DFT results

Crystal & Symmetry & Theory & Electronic dielectric constant & Ionic dielectric constant & Index of refraction & Refractive index anisotropy (Δn) & Reflectivity below the band gap & High-frequency polarizability α$_{∞}$ [Å³ per formula unit] \\
\hline
AlBaSi$_{4}$O$_{3}$N$_{5}$ & Cmc2$_{1}$, no. 36 & DFT (r2SCAN) & 3.46 & 9.79 & 1.86 & 0.087 & 0.090 & 19.4 \\